- tetragonal yttrium titanium oxysulfide [I4/mmm]: r²SCAN + spin-orbit coupling (remark: The undoped crystal's own electrons and holes change the coefficient by 10 μV/K or more up to 10¹⁸ per cm³ at 900 K, and the second set's often at heavier doping and lower temperature too. Those values hang on the gap, and on giving electrons and holes the same relaxation time. r2SCAN usually makes a gap too narrow. HSE06 gives these bands a gap of 1.91 eV) intrinsic S at T = 600 K (DOS scattering model) -46 uV/K, intrinsic S at T = 900 K (DOS scattering model) -218 uV/K
- non-crystalline Ta<sub>0.58</sub>Bi<sub>0.25</sub>Zn<sub>0.09</sub>Al<sub>0.08</sub>O<sub>2.04</sub>: r²SCAN+rVV10 (remark: a learned potential made the glass; this method failed its lab check; its conductivities tend to be low) k<sub>AF</sub> (T = 600 K) 0.777 W m-1 K-1
- Sn2PbSi [R3m], on the lattice of Sn2GeSi: PET-OMAD-S (machine-learned potential) (remark: without LO-TO splitting) highest optical phonon frequency at Γ 365 cm-1
- orthorhombic WPO<sub>5</sub> [P2<sub>1</sub>2<sub>1</sub>2<sub>1</sub>]: r²SCAN+U mean onsite force constant of the tungsten atoms 583 N/m, mean onsite force constant of the phosphorus atoms 996 N/m, mean onsite force constant of the oxygen atoms 326 N/m
- tetragonal FrLiCdTe<sub>2</sub> [I-4m2]: r²SCAN+rVV10 ab-plane hole mass 1.2 m0, hole effective mass along [001] 1.8 m0
- orthorhombic C<sub>12</sub>H<sub>8</sub>Cl<sub>2</sub>N<sub>4</sub>Ni [Fdd2]: r²SCAN+rVV10 C<sub>11</sub> 26.2 GPa, C<sub>12</sub> 14.9 GPa, C<sub>13</sub> 4.4 GPa, C<sub>22</sub> 45.7 GPa, C<sub>23</sub> 7.8 GPa, C<sub>33</sub> 36.0 GPa
- monoclinic Ca<sub>11</sub>Al<sub>14</sub>O<sub>32</sub> [C2], nitrogen on the oxygen site (N<sub>O</sub>), site 4c at 0.15 0.55 0.44: r²SCAN with HSE06 band edges donor level (0/+1) above E<sub>v</sub> 0.76 eV, donor level (0/+1) below E<sub>c</sub> 4.13 eV, acceptor level (-1/0) above E<sub>v</sub> 2.46 eV, acceptor level (-1/0) below E<sub>c</sub> 2.44 eV
- tetragonal La<sub>2</sub>Cu<sub>4</sub>AuSi<sub>3</sub> [P-4m2]: r²SCAN CIELAB lightness 75, CIE 1976 a* coordinate 4, b* value -1, CIELAB chroma C* 4
- orthorhombic ordered Cs<sub>0.5</sub>Na<sub>0.5</sub>Sb [Pnma]: r²SCAN+rVV10 average partial charge on cesium by Bader partitioning 0.69 e, average partial charge on sodium by Bader partitioning 0.81 e, average partial charge on antimony by Bader partitioning -0.75 e
- LiSnPS [Pca21]: HSE06 computed minimum direct band gap 2.70 eV
- trigonal Na<sub>2</sub>LiCl<sub>2</sub> [P-3m1]: r²SCAN+rVV10 atomic volume 23.0 Å³/atom
- trigonal Hf<sub>2</sub>CoCu<sub>3</sub>Al<sub>2</sub> [P3m1]: LDA electronic density of states near the Fermi level (within about 0.4 eV) 0.523 states/eV per atom